formula	symmetry	system	functional	remark	formation energy with the Fermi level at midgap [eV]
AlZnLa3S7	P63, No. 173	vacant S site, Wyckoff position 6c at (0.1, 0.58, 0.27), growth conditions giving the defect its lowest formation energy	r²SCAN with HSE06 band edges	further charges may be stable	1.01
Sr3Si2As4	C2/c, No. 15	C substituting for As, Wyckoff site 8f, x = 0.25, y = 0.2, z = 0.28, optimal growth conditions for forming this defect	r²SCAN+rVV10 with HSE06 band edges	further charges may be stable	2.95
GaCuTeS	Cc, No. 9	Mg substituting for Cu, growth conditions most conducive to defect formation	r²SCAN with HSE06 band edges	further charges may be stable	0.90
beta-CuSCN	P63mc, No. 186	Si substituting for N, in equilibrium with the host's decomposition products	r²SCAN with HSE06 band edges	-	6.11
InCdPSe	R3m, No. 160	O substituting for P, growth conditions most conducive to defect formation	r²SCAN+rVV10 with HSE06 band edges	-	1.48
Sc3InS6	R3	F on S's site, site 9b at 0.0 0.69 0.6, in the growth that favours it most	r²SCAN with HSE06 band edges	further charges may be stable	0.41
Sn3O4	P42/mbc	O vacancy, site 8g at 0.33 0.83 0.25, in the growth that favours it most	r²SCAN with HSE06 band edges	-	1.37
C6H4Ag2N8	Pna21, No. 33	vacant C site, 4a site at x = 0.15, y = 0.97, z = 0.15, in equilibrium with the competing phases the host would decompose into	r²SCAN+rVV10 with HSE06 band edges	-	0.69
AgBiSCl2	Cmcm	Ni on Bi's site, in the growth that favours it most	r²SCAN with HSE06 band edges	-	1.13
Ba2BiInSe5	Cmc21	Bi on In's site, in the growth that favours it most	r²SCAN+rVV10 with HSE06 band edges	further charges may be stable	0.17
příbramite (CuSbSe2)	-	vacant Cu site, growth conditions most conducive to defect formation	r²SCAN+rVV10 with HSE06 band edges	-	-0.04
CdCu2GeTeSe3	Cm, No. 8	F substituting for Te, growth conditions most conducive to defect formation	r²SCAN+rVV10 with HSE06 band edges	-	1.39
DyRbO2	R-3m, No. 166	Dy on the Rb site, growth conditions most conducive to defect formation	r²SCAN with HSE06 band edges	further charges may be stable	0.87
ZrHf3S8	R-3m, No. 166	vacant Hf site, growth conditions most conducive to defect formation	r²SCAN+rVV10 with HSE06 band edges	-	3.63
Ba2MgBi2	Cmc21	interstitial H, in the growth that favours it most	r²SCAN+rVV10 with HSE06 band edges	-	1.07
AlLiK2H6	R-3m, No. 166	native Li interstitial, in equilibrium with the host's decomposition products	r²SCAN with HSE06 band edges	-	0.84
Al2Cu2TeS3	C2, No. 5	H interstitial defect, growth conditions most conducive to defect formation	r²SCAN with HSE06 band edges	-	1.73
Al2Ag2TeS3	C2, No. 5	H interstitial defect, growth conditions most conducive to defect formation	r²SCAN with HSE06 band edges	-	1.58
ZnCaSrP2	Cmc21, No. 36	Ca on the Sr site, growth conditions most conducive to defect formation	r²SCAN with HSE06 band edges	-	0.08
tetragonal zircon VBiO4	I41/amd, No. 141	Pm substituting for Bi, growth conditions most conducive to defect formation	r²SCAN with HSE06 band edges	-	0.03
inverse perovskite SnCa3O	-	vacant Sn site, growth conditions most conducive to defect formation	r²SCAN with HSE06 band edges	further charges may be stable	1.49
CdRb2CsH5	I4/mcm, No. 140	In substituting for Cd, in equilibrium with the host's decomposition products	r²SCAN with HSE06 band edges	-	0.69
Tl2GeSe3	P-1, No. 2	Se on the Tl site, Wyckoff position 2i (0.11, 0.44, 0.33), at the chemical potential limit that most favours the defect	r²SCAN+rVV10 with HSE06 band edges	-	1.17
stannite ZnCu2GeSe4	I-42m, No. 121	Ge on the Zn site, growth conditions most conducive to defect formation	r²SCAN with HSE06 band edges	further charges may be stable	0.86
Zr7Cu4S16	R3m, No. 160	Cl substituting for S, Wyckoff position 9b at (0.17, 0.83, 0.02), most favourable chemical potential limit for the defect	r²SCAN with HSE06 band edges	-	-0.30
Si2Se	Cmcm	Cl on Se's site, in the growth that favours it most	r²SCAN+rVV10 with HSE06 band edges	-	1.50
K2TeO3	P-3	Te on K's site, site 1b at 0 0 0.5, in the growth that favours it most	r²SCAN with HSE06 band edges	-	2.11
SnPbTe2	R3m, No. 160	native Te interstitial, growth conditions most conducive to defect formation	r²SCAN+rVV10 with HSE06 band edges	further charges may be stable	0.90
InTe	R3m	Te vacancy, site 3a at 0 0 0.49, in the growth that favours it most	r²SCAN+rVV10 with HSE06 band edges	further charges may be stable	1.44
TlGeS2	Pnma, No. 62	vacant S site, Wyckoff position 4c at (0.01, 0.25, 0.92), growth conditions giving the defect its lowest formation energy	r²SCAN+rVV10 with HSE06 band edges	further charges may be stable; From another starting structure this defect rearranged the whole cell, so a lower form exists, its energies are upper limits, and its levels may be wrong	0.53
NbMg2N3	C2/c, No. 15	vacant Mg site, growth conditions most conducive to defect formation	r²SCAN with HSE06 band edges	-	3.71
pyrochlore Sc2Si2O7	-	vacant Sc site, growth conditions most conducive to defect formation	r²SCAN with HSE06 band edges	-	-0.12